DFT results

MgCd3O4 (P-4m2) was studied in HSE06, where its calculated bandgap energy equals 1.4 eV.
monoclinic CrTi$_2$Se$_6$ (C2/m, monoclinic) was studied in r2SCAN+rVV10, where its energy of exfoliation equals 19.2 meV/Å^2, its energy per atom required to isolate a layer from the bulk equals 68 meV/atom, its exfoliation energy from a more stable stacking equals 21.4 meV/Å^2, its N(E$_F$) of the monolayer equals 0.16 per eV per atom and its Φ$_{monolayer}$ equals 5.93 eV.
Within r2SCAN, orthorhombic Ca$_5$LaAu$_6$ (Cmmm, orthorhombic) is found to have a n(La 5d) per atom summed over filled states of 2.8, a La 5d-band center vs. E$_F$ (occupied states) of -2.44 eV, a n(La 4f) per atom summed over filled states of 0.2, a La 4f-band center vs. E$_F$ (occupied states) of -2.59 eV, a n(Au 5d) per atom summed over filled states of 9.8 and an Au 5d-band center vs. E$_F$ (occupied states) of -4.75 eV.
Within HSE06 + spin-orbit coupling, electrons in IrS2 (Pnma) is found to have a thermopower at 600 K for a doping level of 1e+18 cm⁻³ of -649 μV/K, a thermopower at 600 K for a doping level of 1e+19 cm⁻³ of -451 μV/K, a thermopower at 600 K for a doping level of 1e+20 cm⁻³ of -262 μV/K and a thermopower at 600 K for a doping level of 1e+21 cm⁻³ of -129 μV/K.
NiPd3S4 (P42/m) was studied in r2SCAN, where its elastic stiffness C11 equals 184 GPa, its elastic stiffness C12 equals 95.3 GPa, its elastic stiffness C13 equals 89.9 GPa, its elastic stiffness C33 equals 212 GPa, its elastic stiffness C44 equals 25.4 GPa and its elastic stiffness C66 equals 47.7 GPa.
Within r2SCAN+rVV10 with HSE06 band edges, HfSiO$_4$ (101) [I4$_1$/amd] on an InGaSb$_2$ (100) [P$\bar{4}$m2] [zincblende (110)] substrate is found to have a valence band offset (HfSiO$_4$ relative to InGaSb$_2$) of -3.45 eV and a conduction band offset (HfSiO$_4$ relative to InGaSb$_2$) of 3.72 eV.
Within HSE06, Cu2CoSiS4 (Pc) (remark: not the ground state) is found to have a frequency of the lowest Γ-point optical mode (negative values denote imaginary frequencies) of 68.49 cm⁻¹.
tetragonal Nb$_3$P$_2$ (P4/mbm, tetragonal) was studied in OFR2, where its heat of formation equals -0.8 eV per atom.
cubic HfNbFe$_4$ (F$\bar{4}$3m, cubic) was studied in r2SCAN, where its bulk modulus B$_0$ equals 163 GPa.
rhombohedral Sc$_4$MgPd$_2$Zn (R$\bar{3}$m, rhombohedral) was studied in r2SCAN, where its elastic shear modulus equals 32.3 GPa, its elastic modulus equals 86.6 GPa, its negative ratio of transverse to axial strain equals 0.34, its ρ equals 5.27 g cm⁻³, its B equals 89.8 GPa and its A$_U$ equals 0.17.
Within r2SCAN, CsRbSeF6 (P3m1) is found to have a m*$_{DOS}$ (electrons) of 2.5 mₑ, a conduction band effective density of states N$_c$ at 300 K of 9.8e+19 cm⁻³, a CB1–CB2 separation of 0.56 eV, a hole mass of 6.8 mₑ, a DOS effective mass m*$_{DOS}$ (holes) of 17 mₑ and a valence-band effective DOS at 300 K of 1.7e+21 cm⁻³.
monoclinic Zn$_2$MnPd$_2$O$_8$ (C2/m, monoclinic) was studied in r2SCAN, where its closest Mn–O contact distance equals 1.88 Å, its closest Zn–O contact distance equals 1.93 Å and its closest Pd–O contact distance equals 1.96 Å.
Hole carriers in monoclinic Al$_2$Si$_2$O$_7$ (C2/c, monoclinic) was studied in HSE06 + spin-orbit coupling, where its thermopower at 900 K for a doping level of 1e+18 cm⁻³ equals 825 μV/K, its thermopower at 900 K for a doping level of 1e+19 cm⁻³ equals 627 μV/K, its thermopower at 900 K for a doping level of 1e+20 cm⁻³ equals 429 μV/K and its thermopower at 900 K for a doping level of 1e+21 cm⁻³ equals 233 μV/K.
C12H12N2Te2 (P-1) (at 6 GPa) was studied in HSE06+D3, where its calculated minimum direct band gap equals 1.865 eV and its hole effective mass m$_h$* harmonically averaged over directions equals 0.800 mₑ.
Interstitial Pd in MgO was studied in HSE06, where its zero-phonon line for electron capture in charge state +1 equals 3.59 eV and its average phonon energy ⟨ħω⟩ for electron trapping at a defect of charge +1 equals 101 meV.
Within r2SCAN, triclinic Pd$_2$Ag$_9$Au (P$\bar{1}$, triclinic) is found to have a volume of 17 Å3/atom.